Ba2AgZn2 (Amm2)
functional: r2SCAN
interband ε2 (0.5 eV): 57
interband ε2 (0.75 eV): 46
interband ε2 (1 eV): 34
interband ε2 (1.25 eV): 24
interband ε2 (1.5 eV): 16
interband ε2 (2 eV): 13